Calculated properties

HSE06 gives Sc3SbO7 (space group P2_1, No. 4) a unit cell volume of 253.4 Å³, a number of atoms in the cell of 22 and a volume per atom of 11.52 Å³.
r2SCAN+rVV10 predicts that WMo2Te4Se2 (space group P3m1, No. 156) has a unit cell volume (9 atoms) of 222.0 Å³ and a volume per atom of 24.67 Å³.
r²SCAN gives TaRh2Al (space group I4/mmm) a unit cell volume of 117.8 Å³ and a number of formula units Z of 2.
PBE predicts that IrCu3 (space group R-3m, No. 166) has a unit cell volume (hexagonal axes) of 154.5 Å³, a number of atoms in the cell of 12 and a volume per atom of 12.87 Å³.
PBE gives PtCdS2 (space group P4/mmm, No. 123) a unit cell volume (Z = 1) of 72.64 Å³.
rev-vdW-DF2 gives Mo4Se3Te5 (space group P3m1) a unit cell volume of 281.7 Å³ and a number of atoms in the cell of 12.
PBE gives rock-salt magnesium telluride a unit cell volume of 213.1 Å³ and a number of formula units Z of 4.
HSE06 predicts that Pb2ScSbO6 (space group Fm-3m) has a unit cell volume of 529.6 Å³ and a number of formula units Z of 4.